Simulation summary

| Formula | Space group | Functional | Optical reflectivity R at 450 nm [%] | Optical reflectivity R at 550 nm [%] | Optical reflectivity R at 633 nm [%] | Optical reflectivity R at 650 nm [%] |
|---|---|---|---|---|---|---|
| BiRh2Te2 | P63/mmc | r2SCAN+rVV10 | 50 | 59 | 58 | 59 |
| SrIrAl4 | Cmcm, No. 63 | DFT (r2SCAN) | 55 | 57 | 64 | 65 |
| Pt2ZnGa3 | Pmc2_1, No. 26 | DFT (r2SCAN) | 53 | 53 | 52 | 53 |
| PdRhTe6 | R-3 | r2SCAN+rVV10 | 66 | 65 | 68 | 68 |
| 4H-Ag | P63/mmc | DFT (r2SCAN) | 92 | 94 | 95 | 95 |
| CaAg2 | Imma | DFT (r2SCAN) | 72 | 76 | 74 | 73 |
| LuAl | Pbcm, No. 57 | DFT (r2SCAN) | 52 | 56 | 59 | 60 |
| ScCuAg | P4/mmm | DFT (r2SCAN) | 45 | 49 | 45 | 45 |
| Ca3Zn2Bi4 | C2/m, No. 12 | r2SCAN+rVV10 | 50 | 48 | 45 | 43 |
| TiTaAuC | R3m | DFT (r2SCAN) | 50 | 49 | 57 | 57 |
| Cu4Al | P2_1/m, No. 11 | DFT (r2SCAN) | 54 | 72 | 86 | 87 |
| Au2HfIn | P4/mmm | DFT (r2SCAN) | 51 | 55 | 58 | 59 |